{"compound": "Mg2Sc6O", "space_group": "Fm-3m", "method": "PBEsol", "volume [Å³/atom]": 20.3}
{"compound": "Au5Zn3", "space_group": "P4/mmm, No. 123", "method": "r²SCAN", "permittivity at 633 nm (ε1)": -19, "permittivity at 633 nm (ε2)": 7.4}